SevenNet-l3i5 (machine-learned potential) predicts that PtCuAl4 in P4/mmm, tetragonal has a volume of the unit cell of 104.2 Å³ and a number of atoms in the cell of 6.
DFT-r2SCAN predicts that Ba3IrC4 in C2/m, monoclinic has a unit cell volume (16 atoms) of 351.0 Å³ and a volume per atom of 21.94 Å³.
WC gives InAl3 in P-6m2, hexagonal a unit cell volume of 75.50 Å³ and a number of formula units Z of 1.
DFT-r2SCAN predicts that SrCaRh2Si4 in Amm2, orthorhombic has a cell volume V of 301.6 Å³, a number of atoms in the cell of 16 and a volume per atom of 18.85 Å³.
DFT-PBEsol predicts that lithium calcium orthosilicate in I-42m, tetragonal has a volume of the conventional unit cell (Z = 2) of 162.6 Å³.
HSEsol predicts that NaBi3S5 in P-1, triclinic has a unit-cell volume of 465.3 Å³, a number of formula units Z of 2 and a volume per atom of 25.85 Å³.
DFT-r2SCAN gives KPt2S3 in R-3m, rhombohedral a unit cell volume (hexagonal axes, 36 atoms) of 835.6 Å³.
DFT-PBE gives orthophosphoric acid in P21/c, monoclinic a unit cell volume of 367.0 Å³ and a number of atoms in the cell of 32.
DFT-r2SCAN gives cubic KSF in Fm-3m, cubic a volume of the conventional unit cell of 518.8 Å³ and a number of formula units Z of 4.
DFT-PBEsol gives Zr2PtNiSi4 in Cmc21, orthorhombic a unit cell volume (32 atoms) of 494.8 Å³.
DFT (LDA) predicts that ordered Sn0.125Ge0.625Si0.25 in Pmm2, orthorhombic has a unit cell volume (8 atoms) of 179.7 Å³.
PET-MAD-S 1.6 (machine-learned potential) gives GaAl2BAs4 in P3m1, trigonal a conventional cell volume of 164.7 Å³ and a number of formula units Z of 1.
DFT-HSE06 gives Sr(NO2)2 in Cm, monoclinic a unit cell volume of 232.3 Å³ and a number of atoms in the cell of 14.
DFT (LDA) gives ScGeSe3 in R-3, rhombohedral a unit cell volume (hexagonal axes, 30 atoms) of 703.6 Å³.
rigid-ion Morse (force field) predicts that BaSr3O4 in Pm-3m, cubic has a conventional cell volume of 144.4 Å³ and a number of formula units Z of 1.
r²SCAN+rVV10 gives Ca4N2S in Pnma, orthorhombic a cell volume V (28 atoms) of 514.6 Å³.
r²SCAN+D3(BJ) gives ordered AuBr0.5I0.5 in P-421m, tetragonal a unit cell volume (8 atoms) of 238.7 Å³.
GFN1-xTB (tight binding) gives SnGe4Si7 in P3m1, trigonal a conventional cell volume (Z = 1) of 280.2 Å³ and a volume per atom of 23.35 Å³.
r²SCAN+U predicts that LaBiO3 in P-43m, cubic has a unit cell volume (Z = 16) of 1466 Å³.
r²SCAN+U gives MgMo2O2(PO4)2 in P1, triclinic a cell volume (Z = 1) of 187.8 Å³.
DFT-r2SCAN gives beta-platinic oxide in Pnnm, orthorhombic a unit cell volume (6 atoms) of 64.32 Å³ and a volume per atom of 10.72 Å³.
DFT-HSE06 predicts that corundum-type gallium sesquioxide has a unit-cell volume (hexagonal axes) of 288.9 Å³ and a number of atoms in the cell of 30.
r²SCAN+D3 gives DyAs in Fm-3m a cell volume of 192.1 Å³ and a number of atoms in the cell of 8.
PET-OMat-S (machine-learned potential) predicts that AuGa in P63/mmc, hexagonal has a conventional cell volume of 77.92 Å³ and a number of formula units Z of 2.
DFT (LDA) gives CaBi2NbO6 in R3, rhombohedral a cell volume (hexagonal axes) of 412.6 Å³ and a number of formula units Z of 3.
DFT-r2SCAN gives BaFe2O2S2 in Fmmm, orthorhombic a cell volume (Z = 4) of 605.9 Å³ and a volume per atom of 21.64 Å³.
DFT-r2SCAN gives BaHCl in P4/nmm a volume of the unit cell (6 atoms) of 140.2 Å³ and a volume per atom of 23.36 Å³.
DFT-r2SCAN gives Ti2WReN4 in P-6m2 a unit cell volume of 78.40 Å³ and a number of formula units Z of 1.
DFT-r2SCAN predicts that Lu5In3 in P63/mcm, hexagonal has a volume of the unit cell of 427.0 Å³ and a number of formula units Z of 2.
PET-OMat-S (machine-learned potential) predicts that CdGeNSb in P3m1, trigonal has a cell volume (4 atoms) of 91.64 Å³ and a volume per atom of 22.91 Å³.
SOGGA gives Sc2Zn in Cmcm a unit cell volume of 236.4 Å³ and a number of atoms in the cell of 12.
DFT-r2SCAN predicts that CaIrSn in P4/nmm has a unit cell volume (Z = 2) of 138.8 Å³ and a volume per atom of 23.13 Å³.